Calculated properties

With r²SCAN, we obtain for Rb2UOs3O12 in C2 a stiffness coefficient c46 of 7.2 GPa.
With r²SCAN, we obtain for sodium ditungstate (Na2W2O7) in Cmc21 a total (electronic + ionic) dielectric constant of 95.3. Experimentally, Na2W2O7 (Cmce) has a static permittivity of 8.1 (ceramic, microwave frequency).
Calculations on TlUCl6 in C2/m with r²SCAN+U yield a NN U–Cl separation of 2.53 Å and a NN Tl–Cl separation of 3.35 Å.
With r²SCAN, we obtain for a-W-Pt-Co-B (24 at.% Pt, 17 at.% Co and 5 at.% B, balance W) (remark: a learned potential made the glass; some cells are partly ordered) a volumetric mass density of 17.7 g/cm³.
With r²SCAN+rVV10 with HSE06 band edges, we obtain for a scandium antisite on the strontium site in Sr3ScP3 in P21/c (crystallographic site 4e, x/a = 0.31, y/b = 0.74, z/c = 0.79) (remark: further charges may be stable) a PL FWHM (300 K, hole capture, initial charge 0) of 0.27 eV.
With MACE-MPA-0+D3(BJ) (machine-learned potential), we obtain for SnPbTi2O6 in I4mm a polycrystalline transverse sound velocity of 2.305 km/s and a θ_D from elastic constants of 316.0 K.
With r²SCAN, we obtain for KLa2GaO5 in I4/mcm a density of states effective mass for electrons of 2.6 m₀, a conduction band effective density of states N_c at 300 K of 1.1e+20 cm⁻³, an energy separation between the two lowest conduction bands of 0.26 eV, a hole eff. mass of 2.0 m₀, a valence-band density-of-states effective mass of 2.0 m₀ and a N_v at 300 K of 6.9e+19 cm⁻³.
Calculations on C14H16N2S4 in C2/c with r²SCAN+rVV10 yield a formation energy relative to the convex hull of 184 meV/atom, a cohesion energy of 4.65 eV per atom and a crystal density of 1.54 g/cm³.
With LDA, we obtain for ZrMoSi6 in P4/mmm a net spin moment of 0.00 μ_B/atom.
Calculations on ErRu2Ge2 in I4/mmm with r²SCAN yield an average QTAIM charge of Er of 1.73 e, an average QTAIM charge of Ru of -0.68 e and an average QTAIM charge of Ge of -0.19 e.
Calculations on GdTaO4 in P2/c with HSE yield a max. atomic spin moment m_s of 6.940 μ_B.
With r²SCAN, we obtain for Sr2La2O2S3 in C2/m (remark: without LO-TO splitting) a highest phonon wavenumber at q = 0 (without LO–TO splitting) of 531 cm-1.
With r²SCAN+SOC, we obtain for holes in Cu2MgRh4S8 in R-3m (remark: The undoped crystal's own electrons and holes change the coefficient by 10 μV/K or more up to 10¹⁸ per cm³ at 300 K, up to 10²⁰ at 600 K and up to 10²¹ at 900 K, and the second set's often at heavier doping and lower temperature too. Those values, of which some even have their sign reversed, hang on the gap, and on giving electrons and holes the same relaxation time. r2SCAN usually makes a gap too narrow. HSE06 gives these bands a gap of 0.98 eV) a thermoelectric power at 600 K and a carrier density of 1e+18 cm⁻³ of -204 μV/K, a thermoelectric power at 600 K and a carrier density of 1e+19 cm⁻³ of -111 μV/K, a thermoelectric power at 600 K and a carrier density of 1e+20 cm⁻³ of 310 μV/K and a thermoelectric power at 600 K and a carrier density of 1e+21 cm⁻³ of 178 μV/K.
Calculations on Bi2V3(PO4)6 in P1 with r²SCAN+U yield a formation energy relative to the convex hull of 68 meV/atom, a crystal density of 4.14 g/cm³ and a spin-orbit-corrected formation energy per atom of -2.275 eV per atom.
With r²SCAN, we obtain for CuAmS2 in P21/c an E_form of -1.37 eV per atom.
Calculations on Mg2YZn3 in P4/mmm with HSE yield an average volume per atom of 19.6 Å3/atom.